With MACE-MPA-0 (machine-learned potential), we obtain for LaBiAl2O6 in Imm2 a unit cell volume of 225.3 Å³ and a number of atoms in the cell of 20.

Calculations on Ru$_{3}$O$_{4}$ in Pmn2$_{1}$, orthorhombic with r2SCAN yield a unit cell volume (70 atoms) of 776.3 Å³ and a volume per atom of 11.09 Å³.

Calculations on TiCr$_{5}$ in C2/m, monoclinic with HSE06 yield a unit cell volume (Z = 2) of 141.9 Å³.

Calculations on Tl3In2AlCl18 in P21212 with r2SCAN yield a unit cell volume (48 atoms) of 1391 Å³.